First-principles data

SnF4 (I4/mmm) by r2SCAN+D3(BJ) → volume of the unit cell 128.6 Å³, number of formula units Z 2, volume per atom 12.86 Å³